With PBEsol+DMFT, we obtain for Co4ZnGaN2 (space group No. 187) a γ of 13.400 mJ/(mol K²).

With r2SCAN, we obtain for Ca5Pd3 (space group I4/mcm) an E_above_hull of 12 meV/atom, an atomization energy per atom of 3.42 eV atom⁻¹, a DOS at E_F of 0.50 per eV per atom, a Sommerfeld parameter γ from the bare DOS at E_F of 9.52 mJ/(mol K²) and a mass density of 4.13 g cm⁻³.

Calculations on Mg2NiIr (space group No. 123) with r2SCAN yield an E_above_hull of 67 meV/atom, an atomization energy per atom of 4.05 eV atom⁻¹, a DOS at E_F of 0.37 per eV per atom, a Sommerfeld parameter γ from the bare DOS at E_F of 3.52 mJ/(mol K²), a mass density of 8.71 g cm⁻³ and an energy of formation including the spin-orbit interaction of -0.233 eV atom⁻¹.

With PBEsol+DMFT, we obtain for SrMoSe3 (space group No. 221) a γ of 12.645 mJ/(mol K²).

Calculations on Na3In2Hf4N8F (space group No. 164) with r2SCAN, harmonic, at constant volume yield a harmonic phonon specific heat C_ph at 298 K using the r2SCAN functional of 362 J/(mol K).

With r2SCAN, we obtain for NiPd6Zn2 (space group No. 69) an E_above_hull of 19 meV/atom, an atomization energy per atom of 3.89 eV atom⁻¹, a DOS at E_F of 0.45 per eV per atom, a Sommerfeld parameter γ from the bare DOS at E_F of 9.54 mJ/(mol K²) and a mass density of 10.84 g cm⁻³.

Calculations on RhZn6 (space group Cmmm) with r2SCAN yield an E_above_hull of 40 meV/atom, an atomization energy per atom of 2.26 eV atom⁻¹, a DOS at E_F of 0.34 per eV per atom, a Sommerfeld parameter γ from the bare DOS at E_F of 5.53 mJ/(mol K²) and a mass density of 7.97 g cm⁻³.

Calculations on YSc2MgPt4 (space group No. 166) with r2SCAN yield an E_above_hull of 57 meV/atom, an atomization energy per atom of 5.76 eV atom⁻¹, a DOS at E_F of 0.56 per eV per atom, a Sommerfeld parameter γ from the bare DOS at E_F of 10.56 mJ/(mol K²), a mass density of 11.17 g cm⁻³ and an energy of formation including the spin-orbit interaction of -1.151 eV atom⁻¹.